Calculated properties

Rh2Se3 in Pbcn, no. 60 by r2SCAN + SOC (remark: The undoped crystal's own electrons and holes change the coefficient by 10 μV/K or more up to 10²⁰ per cm³ at 300 K, up to 10²⁰ at 600 K and up to 10²¹ at 900 K, and the second set's often at heavier doping and lower temperature too. Those values, of which some even have their sign reversed, hang on the overlap, and on giving electrons and holes the same relaxation time. r2SCAN can close a real gap. HSE06 gives these bands a gap of 0.20 eV) => intrinsic Seebeck coefficient along the c axis at 300 K -7 μV/K, intrinsic Seebeck coefficient along the c axis at 600 K -4 μV/K, intrinsic Seebeck coefficient along the c axis at 900 K -7 μV/K
double perovskite barium indium niobate, holes by r2SCAN + SOC => S (300 K, doping 1e+18 cm⁻³) 748 μV/K, S (300 K, doping 1e+19 cm⁻³) 550 μV/K, S (300 K, doping 1e+20 cm⁻³) 354 μV/K, S (300 K, doping 1e+21 cm⁻³) 166 μV/K
V7S12 in C2/m, no. 12 by r2SCAN+rVV10 => V 3d projected DOS at the Fermi level (states/eV per V atom) 0.70, S 3p projected DOS at the Fermi level (states/eV per S atom) 0.078
Cs2NaCrF6 in R-3m, no. 166, (11-20)-oriented surface, top layer 2 F, then Cs2NaCrF2 by r2SCAN+U => magnetic moment within the atomic spheres of the uppermost Cr atoms 2.38 μ_B
Ca2Ag2Au3 in C2/m by DFT (r2SCAN) => free-carrier plasma energy without interband screening 5.05 eV, minimum unscreened plasma energy over polarizations 4.13 eV, ħω of the lowest plasmon 7.72 eV, plasmonic figure of merit −ε′/ε″ at 633 nm 1.1, α_s (opaque sample) 31 %, daylight transmittance of a 10 nm film 40 %
AgHg2InSe4 in Cm, Se vacancy, site 2a at 0.82 0 0.81, in the growth that favours it most by r2SCAN+rVV10 with HSE06 band edges => E_f(q = +2, E_F = E_VBM) 0.60 eV, E_f(q = 0, E_F = E_VBM) 0.43 eV, E_f(q = -1, E_F = E_VBM) 1.27 eV
Au6ZnIn in P4/mmm, no. 123 by DFT (r2SCAN) => V_zz at the Zn nucleus -0.17 ×10²¹ V/m², EFG asymmetry (Zn) 0.00, Zn quadrupolar coupling constant C_Q (absolute value) 0.502 MHz, highest NQR transition frequency for Zn 0.151 MHz, V_zz at the In nucleus 1.12 ×10²¹ V/m², EFG asymmetry (In) 0.00
Be2CoCl6 in C2/c, no. 15 by r2SCAN+U => average volume per atom 22.9 Å³ per atom